Crystal & Symmetry & Functional & Result \\
\hline
monoclinic Ag1 Al1 La1 & C2/m, no. 12 & r2SCAN & lanthanum electric field gradient (Vzz) 5.85 ×10²¹ V/m²; ηQ(La) 0.17; magnitude of the La quadrupole coupling constant 29.1 MHz; highest ν_NQR(La) 6.22 MHz; silver electric field gradient (Vzz) 7.62 ×10²¹ V/m²; ηQ(Ag) 0.52 \\
orthorhombic Br1 Cl2 O2 Rb7 & Imm2, no. 44 & r2SCAN+rVV10 & oxygen electric field gradient (Vzz) 1.56 ×10²¹ V/m²; ηQ(O) 0.77; magnitude of the O quadrupole coupling constant 0.965 MHz; highest ν_NQR(O) 0.265 MHz; bromine electric field gradient (Vzz) -1.17 ×10²¹ V/m²; ηQ(Br) 0.59 \\
Ti2NbAu & P4/mmm & r2SCAN & titanium electric field gradient (Vzz) 1.90 ×10²¹ V/m²; ηQ(Ti) 0.32; magnitude of the Ti quadrupole coupling constant 11.4 MHz; highest ν_NQR(Ti) 2.41 MHz; niobium electric field gradient (Vzz) -8.31 ×10²¹ V/m²; ηQ(Nb) 0.00 \\
monoclinic O11 P4 Zn1 & P2_1/c, no. 14 & r2SCAN & zinc electric field gradient (Vzz) -2.37 ×10²¹ V/m²; ηQ(Zn) 0.68; magnitude of the Zn quadrupole coupling constant 6.98 MHz; highest ν_NQR(Zn) 1.95 MHz \\
monoclinic Ag3 Ga2 Zn6 & C2/m, no. 12 & r2SCAN & gallium electric field gradient (Vzz) -4.58 ×10²¹ V/m²; ηQ(Ga) 0.27; magnitude of the Ga quadrupole coupling constant 19.0 MHz; highest ν_NQR(Ga) 9.59 MHz \\
PdGe2Te4 & R-3m & r2SCAN+rVV10 & palladium electric field gradient (Vzz) 2.52 ×10²¹ V/m²; ηQ(Pd) 0.00; magnitude of the Pd quadrupole coupling constant 40.2 MHz; highest ν_NQR(Pd) 12.1 MHz; germanium electric field gradient (Vzz) -2.48 ×10²¹ V/m²; ηQ(Ge) 0.00 \\
trigonal Br6 In1 K1 Mg1 & P-31c, no. 163 & r2SCAN+rVV10 & potassium electric field gradient (Vzz) -0.68 ×10²¹ V/m²; ηQ(K) 0.00; magnitude of the K quadrupole coupling constant 0.992 MHz; highest ν_NQR(K) 0.496 MHz; magnesium electric field gradient (Vzz) 0.00 ×10²¹ V/m²; indium electric field gradient (Vzz) -0.13 ×10²¹ V/m² \\
monoclinic Eu1 P1 S3 & P2_1/c, no. 14 & r2SCAN & europium electric field gradient (Vzz) -4.21 ×10²¹ V/m²; ηQ(Eu) 0.55; magnitude of the Eu quadrupole coupling constant 92.0 MHz; highest ν_NQR(Eu) 26.2 MHz; phosphorus electric field gradient (Vzz) 0.88 ×10²¹ V/m²; ηQ(P) 0.84 \\
trigonal As3 Mn1 S6 Tl1 & P31c, no. 159 & r2SCAN & thallium electric field gradient (Vzz) 0.66 ×10²¹ V/m²; ηQ(Tl) 0.03; manganese electric field gradient (Vzz) -1.35 ×10²¹ V/m²; ηQ(Mn) 0.00; magnitude of the Mn quadrupole coupling constant 10.8 MHz; highest ν_NQR(Mn) 3.24 MHz \\
orthorhombic Bi2 Se2 Te1 & Immm, no. 71 & r2SCAN+rVV10 & bismuth electric field gradient (Vzz) 18.7 ×10²¹ V/m²; ηQ(Bi) 0.02; magnitude of the Bi quadrupole coupling constant 190 MHz; highest ν_NQR(Bi) 31.7 MHz; tellurium electric field gradient (Vzz) -44.9 ×10²¹ V/m²; ηQ(Te) 0.16 \\
Cs3Pa3ZrTe8 & R-3m & r2SCAN+rVV10 & cesium electric field gradient (Vzz) -10.5 ×10²¹ V/m²; ηQ(Cs) 0.41; magnitude of the Cs quadrupole coupling constant 0.873 MHz; highest ν_NQR(Cs) 0.184 MHz; zirconium electric field gradient (Vzz) -0.42 ×10²¹ V/m²; ηQ(Zr) 0.00 \\
triclinic C8H7CoN3O2S2 & P-1, no. 2 & r2SCAN+rVV10 & cobalt electric field gradient (Vzz) 10.8 ×10²¹ V/m²; ηQ(Co) 0.67; magnitude of the Co quadrupole coupling constant 110 MHz; highest ν_NQR(Co) 22.5 MHz \\
cubic Br8 In1 Na6 & Fm-3m, no. 225 & r2SCAN+rVV10 & sodium electric field gradient (Vzz) -0.019 ×10²¹ V/m²; ηQ(Na) 0.87; magnitude of the Na quadrupole coupling constant 0.048 MHz; highest ν_NQR(Na) 0.027 MHz; indium electric field gradient (Vzz) 0.034 ×10²¹ V/m²; ηQ(In) 0.00 \\
W2NiIr & Pmmm & r2SCAN & tungsten electric field gradient (Vzz) 7.66 ×10²¹ V/m²; nickel electric field gradient (Vzz) 2.10 ×10²¹ V/m²; ηQ(Ni) 0.68; magnitude of the Ni quadrupole coupling constant 8.24 MHz; highest ν_NQR(Ni) 4.43 MHz \\
monoclinic Rb1 Se4 Sr1 Ta1 & P2_1/m, no. 11 & r2SCAN+rVV10 & rubidium electric field gradient (Vzz) 1.19 ×10²¹ V/m²; ηQ(Rb) 0.79; magnitude of the Rb quadrupole coupling constant 3.85 MHz; highest ν_NQR(Rb) 2.11 MHz; strontium electric field gradient (Vzz) 3.78 ×10²¹ V/m²; ηQ(Sr) 0.44 \\
orthorhombic F2 O2 W1 & Pmc2_1, no. 26 & r2SCAN+rVV10 & tungsten electric field gradient (Vzz) 11.6 ×10²¹ V/m²; ηQ(W) 0.35; fluorine electric field gradient (Vzz) 7.90 ×10²¹ V/m²; ηQ(F) 0.04 \\
tetragonal Ca1 In2 Te4 & I4/m, no. 87 & r2SCAN+rVV10 & calcium electric field gradient (Vzz) 6.70 ×10²¹ V/m²; ηQ(Ca) 0.00; magnitude of the Ca quadrupole coupling constant 6.61 MHz; highest ν_NQR(Ca) 1.42 MHz; indium electric field gradient (Vzz) -2.11 ×10²¹ V/m²; ηQ(In) 0.00 \\
orthorhombic La1 Ni2 Zn5 & Immm, no. 71 & r2SCAN & lanthanum electric field gradient (Vzz) 9.99 ×10²¹ V/m²; ηQ(La) 0.35; magnitude of the La quadrupole coupling constant 49.8 MHz; highest ν_NQR(La) 10.5 MHz; nickel electric field gradient (Vzz) 0.83 ×10²¹ V/m²; ηQ(Ni) 0.54 \\
monoclinic Br6 In3 K1 Tl2 & C2/m, no. 12 & r2SCAN+rVV10 & potassium electric field gradient (Vzz) 1.07 ×10²¹ V/m²; ηQ(K) 0.96; magnitude of the K quadrupole coupling constant 1.57 MHz; highest ν_NQR(K) 0.894 MHz; thallium electric field gradient (Vzz) 7.17 ×10²¹ V/m²; ηQ(Tl) 0.32 \\
hexagonal Al2 H9 K3 & P6_3/mmc, no. 194 & r2SCAN & aluminum electric field gradient (Vzz) 1.23 ×10²¹ V/m²; ηQ(Al) 0.00; magnitude of the Al quadrupole coupling constant 4.37 MHz; highest ν_NQR(Al) 1.31 MHz \\
rhombohedral In4 Pd1 Rh3 & R-3m, no. 166 & r2SCAN & palladium electric field gradient (Vzz) 0.27 ×10²¹ V/m²; ηQ(Pd) 0.00; magnitude of the Pd quadrupole coupling constant 4.32 MHz; highest ν_NQR(Pd) 1.30 MHz \\
wurtzite-stannite Cu2HgGeS4 & Pmn2_1, no. 31 & r2SCAN & copper electric field gradient (Vzz) 1.25 ×10²¹ V/m²; ηQ(Cu) 0.85; magnitude of the Cu quadrupole coupling constant 6.65 MHz; highest ν_NQR(Cu) 3.71 MHz; germanium electric field gradient (Vzz) 0.56 ×10²¹ V/m² \\
hexagonal Ba3 N3 W1 & P6_3/m, no. 176 & r2SCAN+rVV10 & nitrogen electric field gradient (Vzz) 4.56 ×10²¹ V/m²; ηQ(N) 0.87; magnitude of the N quadrupole coupling constant 2.25 MHz; highest ν_NQR(N) 2.18 MHz \\
Sc4ZnGaO & Cmcm & r2SCAN & zinc electric field gradient (Vzz) 3.19 ×10²¹ V/m²; ηQ(Zn) 0.09; magnitude of the Zn quadrupole coupling constant 9.41 MHz; highest ν_NQR(Zn) 2.82 MHz; gallium electric field gradient (Vzz) -0.88 ×10²¹ V/m²; ηQ(Ga) 0.17 \\